Cu3Sb in Cmcm, #63 by r²SCAN -> unit cell volume 279.4 Å³, number of atoms in the cell 16, volume per atom 17.46 Å³
Hg2SeTe in P-4m2, #115 by GGA-PBE -> cell volume V 136.5 Å³, number of atoms in the cell 4, volume per atom 34.13 Å³
BaTe3 in C2/m, #12 by r²SCAN -> volume of the unit cell (8 atoms) 303.2 Å³
Ag3Cu7 in P4mm, #99 by r²SCAN -> unit-cell volume (10 atoms) 132.3 Å³
CsPdPb in P4/nmm, #129 by r²SCAN -> unit cell volume 217.2 Å³, number of atoms in the cell 6
GdPd2In3 in P6/mmm, #191 by SevenNet-l3i5 (machine-learned potential) -> conventional cell volume 130.5 Å³, number of formula units Z 1
HfV3Co4Si4 in Pm, #6 by GGA-PBEsol -> unit cell volume 147.2 Å³, number of atoms in the cell 12, volume per atom 12.27 Å³
ScCu2Tl in Fm-3m, #225 by r²SCAN -> volume of the conventional unit cell (16 atoms) 263.2 Å³
ThFe2Ga2C in P4/mmm, #123 by r²SCAN -> unit cell volume (Z = 1) 89.52 Å³, volume per atom 14.92 Å³
YNbO4 in P2/c, #13 by MACE-MPA-0 (machine-learned potential) -> unit cell volume 152.8 Å³, number of atoms in the cell 12, volume per atom 12.73 Å³
ZrIn2Ga in P4/mmm by PET-OMAD-S (machine-learned potential) -> cell volume 80.20 Å³, number of formula units Z 1
Ti3W2NiSi3 in Amm2, #38 by r²SCAN -> conventional cell volume (18 atoms) 257.9 Å³
TiMnCo4Ge2 in Amm2, #38 by r²SCAN -> cell volume V 192.6 Å³, number of atoms in the cell 16
Sr2CaRuO6 in I4/m, #87 by rev-vdW-DF2 -> cell volume 271.6 Å³, number of formula units Z 2
Cs3GaAs2 in P21/c, #14 by r²SCAN+rVV10 -> unit cell volume (Z = 8) 1887 Å³
Fe4SiGeO8 in F-43m, #216 by CHGNet 0.3.0 (machine-learned potential) -> unit cell volume 602.8 Å³, number of formula units Z 4
HfPt2S5Se in P3m1 by r²SCAN+D3(BJ) -> cell volume V (Z = 1) 182.8 Å³
AgCoF4 in Cmmm, #65 by HSE (remark: not the ground state) -> conventional cell volume 173.1 Å³, number of formula units Z 2
Mg3SSe2 in P3m1, #156 by r²SCAN -> volume of the conventional unit cell (Z = 2) 299.3 Å³
PdNi2AgCu2 in Cmmm by rMS-RPBEl -> unit cell volume (12 atoms) 180.6 Å³
IrSbTe in P213, #198 by GGA-PBE -> unit cell volume (Z = 4) 272.6 Å³
Zn2PN3 in Cmc21, #36 by RPBE -> cell volume (24 atoms) 264.7 Å³, volume per atom 11.03 Å³
LuZn2AuTe4 in R3m, #160 by r²SCAN+rVV10 -> volume of the conventional unit cell (hexagonal axes, 24 atoms) 693.1 Å³
Sr4Zn2Sb3P in Cm, #8 by MACE-MPA-0 (machine-learned potential) -> volume of the unit cell 614.3 Å³, number of formula units Z 2